First-principles data

- Pt<sub>3</sub>RhAl<sub>4</sub> in R3: TPSS cell volume V (hexagonal axes, 24 atoms) 347.1 Å³, volume per atom 14.46 Å³
- Sc<sub>4</sub>SbS<sub>4</sub> in I4/m: SevenNet-0 (machine-learned potential) cell volume (Z = 2) 388.8 Å³, volume per atom 21.60 Å³